First-principles data

Al$_{2}$MoSe$_{4}$ (space group No. 2) by r²SCAN+rVV10 → unit cell volume (42 atoms) 1002 Å³, volume per atom 23.86 Å³
SnGeS2 (space group Cm) by DFT-LDA → unit cell volume 167.3 Å³, number of atoms in the cell 8
RbMn$_{2}$AlO$_{6}$ (space group No. 10) by r²SCAN+rVV10 → unit cell volume (20 atoms) 277.4 Å³
NbC (space group No. 221) by GGA-PBEsol → unit cell volume 81.51 Å³, number of formula units Z 3
M'-YTaO$_{4}$ (space group No. 13) by BEEF-vdW → unit cell volume (Z = 2) 152.3 Å³
MgZn$_{3}$Y$_{2}$Si$_{4}$ (space group No. 69) by r²SCAN → unit cell volume (40 atoms) 719.6 Å³
LuPdAl (space group No. 194) by r²SCAN → unit cell volume 113.4 Å³, number of formula units Z 2
Mn$_{2}$Ga$_{2}$Si (space group No. 164) by PET-OMat-S (machine-learned potential) → unit cell volume 72.26 Å³, number of atoms in the cell 5, volume per atom 14.45 Å³
rock-salt LiCl by r²SCAN0 → unit cell volume 132.1 Å³, number of formula units Z 4, volume per atom 16.51 Å³
CdSbScS$_{4}$ (space group No. 82) by PET-OMAD-S (machine-learned potential) → unit cell volume 370.0 Å³, number of formula units Z 2, volume per atom 26.43 Å³
Fr$_{2}$CsAuF$_{6}$ (space group No. 225) by GGA-PBEsol → unit cell volume (Z = 4) 907.3 Å³
Tl$_{2}$HgSnCl$_{4}$ (space group No. 12) by r²SCAN+rVV10 → unit cell volume (Z = 2) 464.2 Å³, volume per atom 29.01 Å³